r²SCAN+U run on ZnCoGeO4 (P4122, no. 91), absolute temperature 300 K finished: lattice thermal conductivity (a) = 17 W/(m K), lattice thermal conductivity (b) = 17 W/(m K), lattice thermal conductivity (c) = 17 W/(m K)
DFT (r2SCAN) run on Cr3C2 (chrome carbide) (R-3c, no. 167) finished: states at the Fermi level = 0.57 per eV per atom
DFT (r2SCAN) run on CoPS (cobalt phosphosulfide) (Pca21, no. 29) (remark: signs depend on the cell's orientation) finished: ions' part of the Pockels coefficient (r33) = -0.35 pm/V, ions' part of the Pockels coefficient (r23) = 0.27 pm/V, ions' part of the Pockels coefficient (r42) = 0.03 pm/V, ions' part of the Pockels coefficient (r13) = 0.05 pm/V, ions' part of the Pockels coefficient (r51) = -0.04 pm/V
DFT (r2SCAN) run on AgInF4 (Cmmm, no. 65) finished: calculated least direct gap = 1.44 eV
DFT (r2SCAN) run on BaIrZn2Sn (P4/mmm, no. 123) finished: quadrupole coupling size (Zn) = 44.2 MHz, highest NQR line (Zn) = 13.2 MHz, field gradient Vzz (Sn) = -34.8 ×10²¹ V/m², field gradient's asymmetry (Sn) = 0.00
DFT (r2SCAN) run on CaAu2In (P63/mmc, no. 194) finished: elastic constant (C11) = 126 GPa, elastic constant (C12) = 70.8 GPa, elastic constant (C13) = 48.7 GPa, elastic constant (C33) = 111 GPa, elastic constant (C44) = 30.0 GPa
r²SCAN with spin–orbit coupling run on InGa2AlS6 (C2/c, no. 15) finished: undoped carriers of each sign (900 K) = 3e+15 per cm³
r²SCAN with spin–orbit coupling run on K3AuSe13 (P2/c, no. 13) finished: valence spin splitting = 0.00 meV, valence spin splitting coefficient α = 0.00 eV Å, conduction spin splitting = 0.00 meV, conduction spin splitting coefficient α = 0.00 eV Å
r²SCAN with HSE06 band edges run on stannite CuZn2InS4 (I-42m, no. 121), copper-on-zinc antisite defect (Cu_Zn), growth conditions most conducive to defect formation finished: formation energy with Fermi level in mid gap = 0.09 eV
DFT (r2SCAN) run on MgNi3In2 (Cmmm) finished: mean Bader charge (Mg) = 1.58 e, mean Bader charge (Ni) = -0.66 e, mean Bader charge (In) = 0.21 e
r²SCAN+U run on Sr2NiRhO6 (P21/c, no. 14) finished: energy above hull = 0.0 meV/atom, density = 5.98 g/cm³
DFT (r2SCAN) run on Sc4FeAl3 (P4/mmm, no. 123) finished: mean energy of a set of vacancies = 1.18 eV
r²SCAN+rVV10 run on I-42m Cu2ZnGeS4(001) on Pbca HfO2(010) finished: work of separation = 0.96 J/m², shortest distance across = 1.91 Å, interface dipole = -0.66 eV
hybrid DFT (HSE06) run on MgFe2PaO6 (R3, no. 146) finished: calculated least direct gap = 3.09 eV, calculated band gap with spin-orbit coupling = 1.84 eV
DFT (r2SCAN) run on NaScS2 (R-3m), at 600 K finished: frequency below which heat is carried in 100 nm grains (50%) = 116 cm-1, frequency below which heat is carried in 100 nm grains (90%) = 272 cm-1
DFT (r2SCAN) run on AgAlSnSe4 (I-4, no. 82) finished: formation energy = -0.6 eV per atom
DFT (r2SCAN) run on olivine-type Mg2GeSe4 finished: volume = 24 Å³ per atom
r²SCAN+rVV10 run on RbCu2PuBr6 (R-3, no. 148) finished: energy above hull = 101 meV/atom, cohesive energy = 3.41 eV/atom, density = 4.43 g/cm³, formation energy with spin-orbit coupling = -1.223 eV/atom
r²SCAN shifted to the HSE06 gap run on Hg4SiS6 (Cc, no. 9) finished: refractive index at long wavelengths = 2.69, electronic permittivity = 7.25, refractive index at 589 nm = 2.88, birefringence at long wavelengths = 0.055, birefringence at 589 nm = 0.099, onset of direct absorption at 1 per μm = 1.36 eV
DFT (r2SCAN) run on Ba2CaB6O12 (R-3, no. 148) finished: elastic constant (C11) = 158 GPa, elastic constant (C12) = 50.1 GPa, elastic constant (C13) = 28.7 GPa, elastic constant (C33) = 54.1 GPa, elastic constant (C44) = 12.2 GPa, elastic constant (C14) = -8.0 GPa
MACE-MPA-0 (machine-learned potential) run on WN (tungsten mononitride) (Pm-3m, no. 221), +2% equibiaxial strain in (001), other strain components zero finished: energy relative to the unstrained cell = 18.77 meV/atom, mean in-plane stress, positive in tension = 12.20 GPa
DFT (r2SCAN) run on SrNi2As2 (I4/mmm, no. 139), (103) facet, Ni-terminated, with As beneath finished: work function = 3.8 eV
DFT (LDA) run on HfTiBr6 (P-31m) (remark: doubtful: the k-mesh, or the interpolation on it, may be too coarse) finished: net magnetic moment = 0.1 μB per atom
r²SCAN+rVV10 run on SrCaAu2Sb2 (P-3m1, no. 164) (remark: metallic, and in good metals electrons carry most of the heat) finished: bulk over shear modulus = 1.87, longitudinal sound speed = 3.55 km/s, transverse sound speed = 1.98 km/s, mean sound speed = 2.21 km/s, Debye temperature = 221 K, minimum lattice thermal conductivity = 0.47 W/(m K)
DFT (r2SCAN) run on CaPtGa2 (Cmcm, no. 63), (010) facet, Ca-terminated, with 2 Ga beneath finished: outer atoms move out from slab middle (Ca) = -0.13 Å
DFT (r2SCAN) run on ZrTaC2 (P63/mmc, no. 194) finished: shear modulus = 131 GPa, Young's modulus = 339 GPa
DFT (r2SCAN) run on CoNi4Rh2Ir (P2/m, no. 10) finished: bulk modulus = 240 GPa
HSE06+D3(BJ) run on CuSnO2 (C2/m, no. 12) finished: calculated band gap = 2.0 eV
r²SCAN and r²SCAN+rVV10 run on BaSr2CaSb2O (I4mm, no. 107) (remark: signs depend on the cell's orientation) finished: Pockels coefficient (r33) = 3.26 pm/V, Pockels coefficient (r13) = -2.52 pm/V, Pockels coefficient (r51) = -2.38 pm/V
N12 run on C6N12O16 (P21/c, no. 14) finished: calculated smallest direct gap = 2.764 eV
DFT (r2SCAN) run on Mn2PdAu3 (Cmmm, no. 65) finished: states at Fermi level with spin-orbit coupling = 0.41 per eV per atom
hybrid DFT (HSE06) run on tetragonal YNbO4 (I41/a), Y 3d5/2 core level finished: binding energy from the valence band top = 153.30 eV